Calculated properties

| compound | case | method | remark | result |
|---|---|---|---|---|
| amorphous Nb2O5 | Bi on Nb's site, mean over sites | hybrid DFT (HSE06) | this method failed its lab check; a learned potential made the glass; only 1 of 6 sites gave a value | effective Hubbard correlation energy U of the defect in the -1 charge state -1.06 eV |
| melt-quenched amorphous Ta₀.₂₈₅₇O₀.₇₁₄₃ | nickel in an interstitial position (Niᵢ), arithmetic mean over sites | hybrid DFT (HSE06) | this method failed its lab check; a learned potential made the glass | effective Hubbard correlation energy U of the defect in the +2 charge state 2.41 eV; effective Hubbard correlation energy U of the defect in the +1 charge state 1.27 eV |
| melt-quenched amorphous Ga₀.₄O₀.₆ | iodine substitutional on oxygen (IO), arithmetic mean over sites | hybrid DFT (HSE06) | this method failed its lab check; a learned potential made the glass; only 1 of 6 sites gave a value | effective Hubbard correlation energy U of the defect in the 0 charge state -1.90 eV |
| melt-quenched amorphous Sc₀.₄O₀.₆ | holes trapped by the film itself, arithmetic mean over sites | hybrid DFT (HSE06) | this method failed its lab check; a learned potential made the glass | effective Hubbard correlation energy U of the defect in the +1 charge state -0.88 eV |